Computed values

r²SCAN predicts that Sc6Ga2CN in Fm-3m (remark: metallic, and in good metals electrons carry most of the heat) has a B/G of 1.20, a vl of 7.55 km s⁻¹, a vt of 4.75 km s⁻¹, an average sound speed v_avg of 5.23 km s⁻¹, a θD of 603 K and an amorphous limit of the lattice thermal conductivity of 1.4 W/mK.